{"compound": "BaHfTe₃", "space_group": "Pnma", "method": "r2SCAN+rVV10", "B0 [GPa]": 49}
{"compound": "Sr₂SI₂", "space_group": "P3̄m1", "method": "rev-vdW-DF2", "lowest Γ-point phonon frequency excluding acoustic modes (imaginary reported as negative) [cm^-1]": 46.44, "lowest photon energy hν with α ≥ 10 μm⁻¹ [eV]": 3.460, "R at 589 nm [%]": 14.99, "n at 589 nm": 2.264, "extinction coefficient k at 589 nm": 0.000, "n at 193 nm": 2.230}
{"compound": "In2Al2GaAs4Sb", "space_group": "Imm2", "method": "GGA-PBEsol", "volume per atom [Å3/atom]": 26.1}
{"compound": "Ca₂InF₇", "space_group": "P2₁/c", "method": "r²SCAN", "zz component of the In electric-field-gradient tensor in its principal axis system [×10²¹ V/m²]": -4.15, "EFG asymmetry (In)": 0.50, "magnitude of the In quadrupole coupling constant [MHz]": 77.5, "highest pure quadrupole resonance frequency of indium [MHz]": 12.6}